Calculated properties

| Formula | Space group | Method | Result |
|---|---|---|---|
| chalcopyrite copper aluminum disulfide | - | DFT-LDA | cell volume (Z = 4) 281.6 Å³; volume per atom 17.60 Å³ |
| CuScW2O8 | P2 | DFT (PBE) | unit cell volume (Z = 1) 140.1 Å³ |
| HfKF₅ | C2/c | r2SCAN meta-GGA | unit-cell volume 455.6 Å³; number of formula units Z 4; volume per atom 16.27 Å³ |
| Al₃MnNi₂Y₃ | P-62m | DFT (PBEsol) | unit cell volume (Z = 1) 162.3 Å³ |
| CsCl-type TlCa | - | MACE-MPA-0 (machine-learned potential) | cell volume (2 atoms) 59.33 Å³ |
| Mg2HgZnS4 | I-42m | HSE06 hybrid DFT | cell volume (16 atoms) 362.9 Å³; volume per atom 22.68 Å³ |
| Mo₂Nb | P-3m1 | DFT (PBE) | unit-cell volume 49.32 Å³; number of atoms in the cell 3 |
| Be₂NiCo | Fm-3m | r2SCAN meta-GGA | unit-cell volume (16 atoms) 136.5 Å³ |
| PdRhTi₆ | Pm-3 | optB88-vdW | conventional cell volume (8 atoms) 126.6 Å³ |
| BaAg2Se2 | P-3m1 | r²SCAN+rVV10 | unit cell volume 130.9 Å³; number of formula units Z 1 |
| Ca2WTiO6 | C2/m | DFT (PBEsol) | unit cell volume (20 atoms) 229.4 Å³ |
| antiperovskite PdCo₃N | - | BEEF-vdW | volume of the unit cell 55.73 Å³; number of atoms in the cell 5 |
| CuTiO₅Te | P2₁2₁2₁ | r²SCAN+rVV10 | unit cell volume 376.0 Å³; number of formula units Z 4; volume per atom 11.75 Å³ |
| V3Al | Pm-3n | HISS | volume of the unit cell (Z = 2) 106.4 Å³ |
| nickel orthotitanate | Fd-3m | r2SCAN meta-GGA | unit cell volume 575.7 Å³; number of formula units Z 8 |
| GaNi₂Pd | P4/mmm | DFT (PBEsol) | cell volume V (Z = 1) 48.74 Å³; volume per atom 12.19 Å³ |